CoNiAl2 in P4/mmm by revTPSS (remark: doubtful: it includes the strain energy of another functional's geometry) => energy relative to the composition-weighted average of NiAl and CoAl in their Pm-3m forms 17.60 meV per atom